DFT results

NbMnGe [I4/mmm] by r2SCAN + spin-orbit coupling → orbital moment per Nb atom (M ∥ c) 0.003 μB, Nb orbital magnetic moment (spin quantization axis along a) -0.006 μB
HfMn4P2 [P42/mnm] by r2SCAN + spin-orbit coupling → orbital moment per Hf atom (M ∥ c) -0.002 μB, Hf orbital magnetic moment (spin quantization axis along a) -0.005 μB
Co2PdGa3 [P4/mmm] by r2SCAN + spin-orbit coupling → orbital moment per Co atom (M ∥ c) 0.026 μB, orbital moment per Pd atom (M ∥ c) 0.001 μB, Co orbital magnetic moment (spin quantization axis along a) 0.032 μB, Pd orbital magnetic moment (spin quantization axis along a) 0.003 μB
NiRh4Zn2Ge [P4/mmm] by r2SCAN + spin-orbit coupling → orbital moment per Ni atom (M ∥ c) 0.087 μB, Ni orbital magnetic moment (spin quantization axis along a) 0.097 μB
CaMnNiAs2 [I-4m2] by r2SCAN + spin-orbit coupling → orbital moment per Ni atom (M ∥ c) -0.001 μB, Ni orbital magnetic moment (spin quantization axis along a) 0.014 μB
TaCo4Ir [F-43m] by r2SCAN + spin-orbit coupling → Ta orbital magnetic moment (spin quantization axis along a) -0.006 μB, Co orbital magnetic moment (spin quantization axis along a) 0.064 μB, Ir orbital magnetic moment (spin quantization axis along a) 0.081 μB
CoFe2Se4 [Cm] by r2SCAN + spin-orbit coupling → Co orbital moment for magnetization along the b axis 0.057 μB
La3MnIn3Ge2 [P-62m] by r2SCAN + spin-orbit coupling → La orbital magnetic moment (spin quantization axis along a) 0.000 μB
VFeCoRh [I-4m2] by r2SCAN + spin-orbit coupling → Co orbital magnetic moment (spin quantization axis along a) 0.071 μB
MnPd4Au3 [I4/mmm] by r2SCAN + spin-orbit coupling → orbital moment per Pd atom (M ∥ c) 0.006 μB
Ni2PtCu3 [R-3m] by r2SCAN + spin-orbit coupling → Pt orbital magnetic moment (spin quantization axis along a) 0.021 μB
HfCoRhSn [F-43m] by r2SCAN + spin-orbit coupling → Co orbital magnetic moment (spin quantization axis along a) 0.067 μB, Rh orbital magnetic moment (spin quantization axis along a) 0.026 μB